{"formula": "SbTeSe", "sg": "#2", "xc": "SOGGA", "remark": "doubtful: the k-mesh, or the interpolation on it, may be too coarse", "unit cell volume (Z = 2) [Å³]": 166.0}
{"formula": "La2MgVO6", "sg": "#14", "xc": "r²SCAN+U", "unit cell volume [Å³]": 240.0, "number of atoms in the cell": 20}
{"formula": "BaNaBiS3", "sg": "#11", "xc": "PBEsol", "unit cell volume [Å³]": 311.4, "number of atoms in the cell": 12}
{"formula": "Y2TaNbO8", "sg": "P2", "xc": "r2SCAN", "unit cell volume (12 atoms) [Å³]": 147.1}
{"formula": "CuIn3P2S2", "sg": "P-4m2", "xc": "r²SCAN+rVV10", "unit cell volume [Å³]": 185.4, "number of atoms in the cell": 8}
{"formula": "TaNbMo3", "sg": "R3m", "xc": "HSE06", "unit cell volume (hexagonal axes, 15 atoms) [Å³]": 244.5}
{"formula": "C10H4Br4N2", "sg": "#2", "xc": "r²SCAN+rVV10", "unit cell volume [Å³]": 606.4, "number of formula units Z": 2, "volume per atom [Å³]": 15.16}
{"formula": "Ba12Pd5Cu", "sg": "#12", "xc": "r²SCAN+rVV10", "unit cell volume (36 atoms) [Å³]": 1630}
{"formula": "rock-salt TiC", "xc": "PBE", "unit cell volume (Z = 4) [Å³]": 81.40, "volume per atom [Å³]": 10.18}
{"formula": "ordered Rb1.5K0.5N2F", "sg": "#8", "xc": "PBEsol", "unit cell volume (20 atoms) [Å³]": 406.2, "volume per atom [Å³]": 20.31}
{"formula": "ZrW2N3", "sg": "#71", "xc": "PBEsol", "unit cell volume (Z = 2) [Å³]": 127.1}
{"formula": "Sc2ZrN3", "sg": "#71", "xc": "LDA", "unit cell volume (12 atoms) [Å³]": 133.0}
{"formula": "TaNi2Pd", "sg": "I4/mmm", "xc": "r2SCAN", "unit cell volume (8 atoms) [Å³]": 105.0}
{"formula": "Ni2CuSn", "sg": "Fm-3m", "xc": "SevenNet-l3i5 (machine-learned potential)", "unit cell volume (Z = 4) [Å³]": 212.8, "volume per atom [Å³]": 13.30}
{"formula": "Tl4CdI6", "sg": "#128", "xc": "revPBE", "remark": "it relaxed far from the starting structure", "unit cell volume [Å³]": 1056, "number of formula units Z": 2}
{"formula": "ordered As2S0.5Se2.5", "sg": "#12", "xc": "PBEsol", "unit cell volume [Å³]": 457.1, "number of atoms in the cell": 20}
{"formula": "GaAlTe3", "sg": "#36", "xc": "vdW-DF2", "unit cell volume [Å³]": 669.6, "number of formula units Z": 4}
{"formula": "orthorhombic MgGeN2", "sg": "#33", "xc": "PBE+D3(BJ)", "unit cell volume (16 atoms) [Å³]": 192.5, "volume per atom [Å³]": 12.03}
{"formula": "Tl2CaP2O6", "sg": "#166", "xc": "r2SCAN", "unit cell volume (hexagonal axes, 33 atoms) [Å³]": 512.2}
{"formula": "SrCa2Tl", "sg": "#82", "xc": "r²SCAN+rVV10", "unit cell volume (32 atoms) [Å³]": 1201}
{"formula": "V(NH3)3F3", "sg": "#14", "xc": "r²SCAN+U+rVV10", "unit cell volume (64 atoms) [Å³]": 526.1, "volume per atom [Å³]": 8.220}
{"formula": "Al2O3", "sg": "P3121", "xc": "PBE", "unit cell volume [Å³]": 186.7, "number of atoms in the cell": 15}
{"formula": "Co7B", "sg": "Im-3m", "xc": "r2SCAN", "unit cell volume (16 atoms) [Å³]": 165.1, "volume per atom [Å³]": 10.32}
{"formula": "cubic CoSe2", "sg": "#205", "xc": "r2SCAN", "unit cell volume [Å³]": 196.0, "number of atoms in the cell": 12, "volume per atom [Å³]": 16.33}